Calculated properties

When SnTi₂PbO₆ (space group #25) is calculated with r2SCAN, the net spin moment is 0.00 μB/atom.
When a PtRhGe(011) slab (space group #62) is calculated with r2SCAN, the γ_surf is 1.59 J/m².
When Pd₅Mg₃Li₅Ge₅ (space group #160) is calculated with r2SCAN, the D_calc is 5.95 g/cm³, the formation energy with respect to competing phases is 36 meV atom⁻¹, the crystal binding energy relative to isolated atoms is 3.45 eV per atom and the DOS at the Fermi level is 0.34 per eV per atom.
When FeBaF₅ (space group #8) is calculated with r2SCAN, the net spin moment is 0.00 μB/atom.
When ZrHfAsI₂ (space group #156) (wavelength: 633, thickness: 10) is calculated with r2SCAN, the smallest principal value of ħω_p is 0.57 eV, the reflectivity at 633 nm is 25 %, the plasmonic figure of merit −ε′/ε″ at 633 nm is 0.00, the CIELAB lightness is 59, the a* is -5 and the b* (yellowness/blueness) is -1.
We ran VASP (PBE) on Au on Pd(100) at +2% strain, at 400 K and 2 ML/s and found that its terrace migration energy Em is 0.644 eV, its energy barrier for descending a step is 0.518 eV, its log₁₀ of the surface density of islands in 1/cm² is 12.77, its share of the seed surface remaining bare after 1 ML of growth is 3.70 % and its proportion of atoms entering the seed by place exchange is 1.40 %.
When GaInPd₂ (space group #4) is calculated with r2SCAN, the E_form is -0.58 eV per atom.
We ran PBE on Fe₂Se₃S (space group #6) and found that its alloy formation enthalpy from the Pnnm parent compounds FeS₂ and FeSe₂ is 19.77 meV atom⁻¹.
When PtKTe₂ (space group #12) is calculated with r2SCAN+rVV10, the D_calc is 6.81 g/cm³, the formation energy with respect to competing phases is 52 meV atom⁻¹ and the crystal binding energy relative to isolated atoms is 3.70 eV per atom.
We ran SCAN on SiGe (space group #164) and found that its atomic volume is 21.3 Å3/atom.
We ran PET-OMat-S (machine-learned potential) on Li₂CP₂ (space group #139) and found that its incompressibility is 21 GPa.
We ran r2SCAN+D4 on Ga₂Se₅ (space group #4) and found that its E_form is -0.46 eV per atom.